{"compound": "tetragonal PtNa₂H₄", "space_group": "I4/mmm, No. 139", "system": "T = 300 K", "method": "r2SCAN", "lattice thermal conductivity along the a axis [W/m·K]": 4.0, "phonon thermal conductivity along b [W/m·K]": 4.0, "κL,c [W/m·K]": 2.6}
{"compound": "trigonal RhAlBiO₆", "space_group": "P3̄1c, No. 163", "system": "T = 300 K", "method": "r2SCAN", "lattice thermal conductivity along the a axis [W/m·K]": 13, "phonon thermal conductivity along b [W/m·K]": 13, "κL,c [W/m·K]": 11}
{"compound": "aluminate sodalite Al₆Sr₄O₁₂Se", "system": "T = 300 K", "method": "r2SCAN", "lattice thermal conductivity κL [W/m·K]": 1.8, "phonon thermal conductivity of the isotopically pure crystal [W/m·K]": 1.8, "κL at 100 nm grain size [W/m·K]": 1.6, "lattice component of thermal diffusivity [mm²/s]": 1.1, "ρc_v [MJ/(m³ K)]": 1.70, "heat-capacity-weighted mean anharmonic linewidth relative to frequency (%)": 3.8}
{"compound": "monoclinic B₈O", "space_group": "Cm, No. 8", "system": "T = 600 K", "method": "r2SCAN", "lattice thermal conductivity κL [W/m·K]": 38, "phonon thermal conductivity of the isotopically pure crystal [W/m·K]": 40, "κL at 100 nm grain size [W/m·K]": 19, "lattice component of thermal diffusivity [mm²/s]": 8.9, "ρc_v [MJ/(m³ K)]": 4.30, "heat-capacity-weighted mean anharmonic linewidth relative to frequency (%)": 0.45}
{"compound": "orthorhombic manganese(II) niobate", "space_group": "Pbcn, No. 60", "system": "T = 600 K", "method": "r2SCAN+U", "lattice thermal conductivity κL [W/m·K]": 3.0, "phonon thermal conductivity of the isotopically pure crystal [W/m·K]": 3.0, "κL at 100 nm grain size [W/m·K]": 2.6, "lattice component of thermal diffusivity [mm²/s]": 0.92, "ρc_v [MJ/(m³ K)]": 3.24, "heat-capacity-weighted mean anharmonic linewidth relative to frequency (%)": 4.3}
{"compound": "Cs3VO(CO3)(O2)2", "space_group": "Cm", "system": "at 300 K", "method": "r2SCAN", "phonon thermal conductivity along b [W/m·K]": 0.53}
{"compound": "orthorhombic strontium lutetium oxide", "space_group": "Cmcm, No. 63", "system": "T = 300 K", "method": "r2SCAN", "lattice thermal conductivity κL [W/m·K]": 8.9, "phonon thermal conductivity of the isotopically pure crystal [W/m·K]": 8.9, "κL at 100 nm grain size [W/m·K]": 6.1, "lattice component of thermal diffusivity [mm²/s]": 3.6, "ρc_v [MJ/(m³ K)]": 2.46, "heat-capacity-weighted mean anharmonic linewidth relative to frequency (%)": 1.9}
{"compound": "cubic Cu₃CaO₄", "space_group": "Pm3̄n, No. 223", "system": "T = 300 K", "method": "r2SCAN", "lattice thermal conductivity κL [W/m·K]": 15, "phonon thermal conductivity of the isotopically pure crystal [W/m·K]": 16, "κL at 100 nm grain size [W/m·K]": 9.9, "lattice component of thermal diffusivity [mm²/s]": 4.9, "ρc_v [MJ/(m³ K)]": 3.15, "heat-capacity-weighted mean anharmonic linewidth relative to frequency (%)": 1.2}
{"compound": "orthorhombic CrMg₂N₃", "space_group": "Cmc2₁, No. 36", "system": "T = 600 K", "method": "r2SCAN", "lattice thermal conductivity along the a axis [W/m·K]": 11, "phonon thermal conductivity along b [W/m·K]": 12, "κL,c [W/m·K]": 13}
{"compound": "monoclinic SnPd₂O₆", "space_group": "C2/m, No. 12", "system": "T = 300 K", "method": "r2SCAN+rVV10", "lattice thermal conductivity κL [W/m·K]": 49, "phonon thermal conductivity of the isotopically pure crystal [W/m·K]": 53, "κL at 100 nm grain size [W/m·K]": 25, "lattice component of thermal diffusivity [mm²/s]": 19, "ρc_v [MJ/(m³ K)]": 2.53, "heat-capacity-weighted mean anharmonic linewidth relative to frequency (%)": 0.51}
{"compound": "Na4NiTeO6", "space_group": "P-1", "system": "at 300 K", "method": "r2SCAN+U", "lattice thermal conductivity along the a axis [W/m·K]": 3.2, "phonon thermal conductivity along b [W/m·K]": 2.2, "κL,c [W/m·K]": 2.5}
{"compound": "monoclinic ZnSr₂SbN", "space_group": "P2₁/m, No. 11", "system": "T = 600 K", "method": "r2SCAN+rVV10", "lattice thermal conductivity κL [W/m·K]": 1.5, "phonon thermal conductivity of the isotopically pure crystal [W/m·K]": 1.6, "κL at 100 nm grain size [W/m·K]": 1.3, "lattice component of thermal diffusivity [mm²/s]": 0.95, "ρc_v [MJ/(m³ K)]": 1.64, "heat-capacity-weighted mean anharmonic linewidth relative to frequency (%)": 4.8}
{"compound": "jeremejevite Al₆B₅O₁₅F₃", "system": "T = 300 K", "method": "r2SCAN", "lattice thermal conductivity along the a axis [W/m·K]": 11, "phonon thermal conductivity along b [W/m·K]": 11, "κL,c [W/m·K]": 24}
{"compound": "trigonal Pd₂MnO₆", "space_group": "P3̄1m, No. 162", "system": "T = 300 K", "method": "r2SCAN+rVV10", "lattice thermal conductivity κL [W/m·K]": 110, "phonon thermal conductivity of the isotopically pure crystal [W/m·K]": 120, "κL at 100 nm grain size [W/m·K]": 43, "lattice component of thermal diffusivity [mm²/s]": 40, "ρc_v [MJ/(m³ K)]": 2.65, "heat-capacity-weighted mean anharmonic linewidth relative to frequency (%)": 0.26}
{"compound": "orthorhombic molybdenum dioxydifluoride", "space_group": "Cmcm, No. 63", "system": "T = 300 K", "method": "r2SCAN+rVV10", "lattice thermal conductivity κL [W/m·K]": 4.6, "phonon thermal conductivity of the isotopically pure crystal [W/m·K]": 4.6, "κL at 100 nm grain size [W/m·K]": 4.0, "lattice component of thermal diffusivity [mm²/s]": 1.9, "ρc_v [MJ/(m³ K)]": 2.45, "heat-capacity-weighted mean anharmonic linewidth relative to frequency (%)": 2.5}
{"compound": "trigonal Au₃CsSe₂", "space_group": "P3̄m1, No. 164", "system": "T = 300 K", "method": "r2SCAN+rVV10", "lattice thermal conductivity κL [W/m·K]": 0.48, "phonon thermal conductivity of the isotopically pure crystal [W/m·K]": 0.48, "κL at 100 nm grain size [W/m·K]": 0.43, "lattice component of thermal diffusivity [mm²/s]": 0.35, "ρc_v [MJ/(m³ K)]": 1.37, "heat-capacity-weighted mean anharmonic linewidth relative to frequency (%)": 6.0}